film of InAs(110) on AlInAs₂(100) [zincblende (110)]; r2SCAN+rVV10 with HSE06 band edges (remark: not checked against measurements); valence band discontinuity ΔE_v (positive if higher in the film): 0.21 eV; conduction band discontinuity ΔE_c (positive if higher in the film): -0.90 eV